Computed values

Task: estimate the DFT (r2SCAN) result for monoclinic C1 Fe2 P2 Sc2 [C2/m].
Answer: net magnetic moment μ 0.00 μB/atom

Task: estimate the DFT (r2SCAN) result for orthorhombic Co2 Rh1 Zr3 [Cmmm].
Answer: net magnetic moment μ 0.45 μB/atom